{"compound": "CrB2", "space_group": "P6_3/mmc", "method": "HSE06 hybrid DFT", "unit-cell volume [Å³]": 90.91, "number of atoms in the cell": 12, "volume per atom [Å³]": 7.576}